* PtNi5 (space group P-6m2), -1.5% isotropic strain within the (0001) plane: PBEsol εzz (z normal to the (0001) plane) 1.340 %
* In4AlN4Sb (space group R3m), -1% isotropic strain within the (0001) plane: r2SCAN εzz (z normal to the (0001) plane) 0.781 %
* ordered In0.25Ga0.75Te0.75Se0.25 (space group P3m1), -1.5% isotropic strain within the (0001) plane: r2SCAN+D3(BJ) εzz (z normal to the (0001) plane) 0.819 %
* ordered Sc0.5Al0.5N (space group R3m), +1% isotropic strain within the (0001) plane: r2SCAN εzz (z normal to the (0001) plane) -0.560 %